Calculated properties

Within r2SCAN meta-GGA, intermetallic CaMg4Cu (Pmma, no. 51) is found to have a hyperbolic window width of 0.00 eV and an average interband dielectric loss factor ε″ over the 800–2500 nm band of 40.
Within r2SCAN+rVV10, lanthanum tin telluride (La3SnTe2) (Immm, no. 71) is found to have a hyperbolic window width of 0.00 eV and an average interband dielectric loss factor ε″ over the 800–2500 nm band of 5.0.
Within r2SCAN+rVV10, strontium iridium bismuth nitride (Sr2IrBiN) (P4/mmm, no. 123) is found to have a hyperbolic window width of 0.46 eV and an average interband dielectric loss factor ε″ over the 800–2500 nm band of 15.
intermetallic Ga3Al8 (C2/m, no. 12) was studied in r2SCAN meta-GGA, where its hyperbolic window width equals 0.00 eV and its average interband dielectric loss factor ε″ over the 800–2500 nm band equals 65.